DFT results

orthorhombic Cu2CdGeSe2S2 [#42], point defect V(Cu); HSE06 hybrid DFT; transition level above valence band (0/-1) 0.05 eV; transition level below conduction band (0/-1) 1.17 eV
triclinic Hf2ON2 [#1], point defect H(i); DD-RSH-CAM; transition level above valence band (+1/-1) 2.59 eV; transition level below conduction band (+1/-1) 0.95 eV
monoclinic AgSO3F (silver fluorosulfonate) [#4], point defect C(O); HSE06 hybrid DFT; transition level above valence band (+1/0) 0.65 eV; transition level below conduction band (+1/0) 3.74 eV; transition level above valence band (0/-1) 2.62 eV; transition level below conduction band (0/-1) 1.77 eV; transition level above valence band (-1/-2) 3.84 eV; transition level below conduction band (-1/-2) 0.56 eV
rhombohedral ordered Hf0.75Zr0.25S2 [#166], point defect Zr(i); r²SCAN+rVV10 with HSE06 band edges (remark: further charges may be stable); transition level above valence band (+4/+3) 0.92 eV; transition level below conduction band (+4/+3) 0.78 eV; transition level above valence band (+3/+2) 1.09 eV; transition level below conduction band (+3/+2) 0.61 eV; transition level above valence band (+2/+1) 1.27 eV; transition level below conduction band (+2/+1) 0.44 eV
α-quartz silicon(IV) oxide [#154], P(Si)–C(O) pair; HSE06 hybrid DFT; transition level above valence band (+1/0) 3.22 eV
tetragonal ordered AlSb0.5As0.5 [#122], point defect H(i); r²SCAN+rVV10 with HSE06 band edges; transition level above valence band (+1/-1) 0.66 eV; transition level below conduction band (+1/-1) 1.17 eV
tetragonal ordered Mg0.5Zn0.5Se [#122], point defect Li(Mg); r²SCAN+rVV10 with HSE06 band edges (remark: further charges may be stable); transition level above valence band (0/-1) 0.64 eV; transition level below conduction band (0/-1) 2.42 eV
triclinic Sc11Nb3O24 [#1], point defect O(i); r²SCAN with HSE06 band edges; transition level above valence band (+2/+1) 0.47 eV; transition level below conduction band (+2/+1) 4.33 eV; transition level above valence band (+1/0) 1.19 eV; transition level below conduction band (+1/0) 3.61 eV; transition level above valence band (0/-2) 1.70 eV; transition level below conduction band (0/-2) 3.10 eV